| formula | space group | method | remark | total spin moment per formula unit [μB] |
|---|---|---|---|---|
| Na1 O5 V2 | Pmmn | DFT (LDA) | - | 0.00 |
| Ge2HF7 | R3m | rev-vdW-DF2 | - | 0.00 |
| Co5 Mo1 Zr6 | Cmmm | DFT-r2SCAN | - | 3.8 |
| Ag1 Fe2 Li1 O4 | Imma | DFT-r2SCAN | - | 0.00 |
| Ba4LaIn4Bi5 | P4nc | r²SCAN+rVV10 | - | 0.00 |
| Co4 Fe1 Ni1 Ru4 | P4/m | BLYP | doubtful; another spin order may be lower | 8.48 |
| N6 Nb2 Pb2 Sr7 | C2 | DFT-r2SCAN | - | 0.00 |
| Ba1 Ge1 O6 Po1 | P312 | r²SCAN+rVV10 | - | 0.00 |